Simulation summary

We ran HSE06 on Na3OBr (space group Pm-3m, #221) and found that its calculated bandgap energy is 3.4 eV. We ran HSE06 on C22H34N2Ni2O20 (space group P-1) and found that its calculated bandgap energy is 4.5 eV. When C6H2B2Cl2Se4 (space group P-1, #2) (under biaxial strain of -1% in the (001) plane) is calculated with LDA, the calculated bandgap energy is 2.9 eV. When ScInAl2N4 (space group P-4m2, #115) (under biaxial strain of -1.2% in the (100) plane) is calculated with LDA, the calculated bandgap energy is 1.9 eV. We ran HSE06 on Zr2PdPt3Si4 (space group P-4m2) and found that its calculated bandgap energy is 0.0 eV. We ran HSE06+D3 on SiH3Cl (space group Cmc2_1, #36) (P = 4 GPa) and found that its calculated bandgap energy is 6.4 eV. We ran HISS on ScRhNiGa (space group F-43m, #216) and found that its calculated bandgap energy is 0.0 eV. We ran r2SCAN on La8Rh3Au3N (space group R-3m, #166) and found that its calculated bandgap energy is 0.0 eV. We ran HSE06 on In2AlGaAs2Sb2 (space group Pm) (+3% biaxial strain in the (001) plane, other dimensions held) and found that its calculated bandgap energy is 0.2 eV. We ran HSE06 on Au2CuSbS4 (space group I-42m, #121) (lattice fixed to that of Ag2CuSbS4) and found that its calculated bandgap energy is 0.0 eV. When LaRu2Zn2C (space group P4/mmm, #123) is calculated with PBEsol+SOC, the calculated bandgap energy is 0.0 eV. When a (11-20) film of LaRhGe (about 8 Å thick (on the ordered crystal's own axes), with Pb for the outermost Ge) is calculated with r2SCAN, the calculated bandgap energy is 0.0 eV. We ran HSE06 on Mn2Se3S (space group P-3m1, #164) and found that its calculated bandgap energy is 0.0 eV. We ran HSE06 on CaFe3O5 (space group Cmcm, #63) and found that its calculated bandgap energy is 1.9 eV. We ran HSE06 on Na3Sm2SbTe6 (space group C2/m, #12) (remark: 4f levels left out) and found that its calculated bandgap energy is 2.2 eV. We ran HSE06+D3 on C6H4BrNO3 (space group P21/c) (at 2 GPa) and found that its calculated bandgap energy is 2.2 eV.